Simulation summary

BEEF-vdW gives Ba2LaCoO6 (Fm-3m, no. 225) (remark: doubtful: it includes the strain energy of another functional's geometry) a formation energy of -2.30 eV/atom.
r²SCAN+rVV10 predicts that NaGeI3 (P2_1/m, no. 11) has an energy above hull of 36 meV/atom, a cohesive energy of 2.65 eV/atom, a density of 4.51 g/cm³ and a formation energy with spin-orbit coupling of -0.723 eV/atom.
r²SCAN+U predicts that the (01-12) surface plane of MnSnF6 (R-3, no. 148) (F-terminated, with 2 F beneath, from the bulk band edges) has a surface electron affinity of 5.13 eV.
r2SCAN predicts that Sr-åkermanite (Sr2MgSi2O7) (at 600 K) has a median free path (heat carriers) of 9.5 nm, a median speed (heat carriers) of 3.2 km/s and a median lifetime (heat carriers) of 2.6 ps.
HSE06 gives a defect pair of a zirconium atom occupying a hafnium lattice site and a tin atom occupying a hafnium lattice site in baddeleyite-type HfO2 a binding energy (positive if they attract) (Sn_Hf(0) + Zr_Hf(0) → Sn_Hf–Zr_Hf(0)) of 0.00 eV and a binding energy (positive if they attract) (Sn_Hf(-2) + Zr_Hf(0) → Sn_Hf–Zr_Hf(-2)) of 0.06 eV.
r2SCAN gives CeNiGa (P-62m, no. 189) a states at the Fermi level per eV per atom of its element (Ce 5d) of 0.43, a states at the Fermi level per eV per atom of its element (Ce 4f) of 1.11, a states at the Fermi level per eV per atom of its element (Ni 3d) of 0.12, a states at the Fermi level per eV per atom of its element (Ga 4s) of 0.010 and a states at the Fermi level per eV per atom of its element (Ga 4p) of 0.15.
r²SCAN+rVV10 gives C9H17NO2 (P-1, no. 2) an electron density of states mass of 9.3 m_e, an effective density of conduction states at 300 K of 7.2e+20 per cm³, a distance to the next conduction band of 0.01 eV, a hole mass of 11 m_e, a hole density of states mass of 8.5 m_e and an effective density of valence states at 300 K of 6.2e+20 per cm³.
r²SCAN + spin-orbit coupling gives MnAlSiO5 (Pnnm) an orbital moments (spins along a, Mn) of -0.017 μB.
r2SCAN gives Re2O3(PO4)2 (Pnma, no. 62) a net magnetic moment of 0.00 μB/atom.
PET-MAD-S 1.6 (machine-learned potential) gives Hg2CdSTe2 (Cm, no. 8) (remark: without LO-TO splitting) a highest zone-center phonon frequency of 253 cm-1.
r2SCAN predicts that Ba12MgZn5 (Immm, no. 71) has a site moments (Mg) of 0.06 μB.
r²SCAN+rVV10 predicts that InGeS3 (C2/m, no. 12) (at 600 K) has a lattice thermal conductivity of 1.3 W/(m K), an isotopically pure lattice thermal conductivity of 1.3 W/(m K), a lattice thermal conductivity in 100 nm grains of 1.1 W/(m K), a lattice thermal diffusivity of 0.71 mm²/s, an isochoric heat capacity of 1.78 MJ/(m³ K) and a heat capacity weighted anharmonic linewidth percent of frequency of 5.8.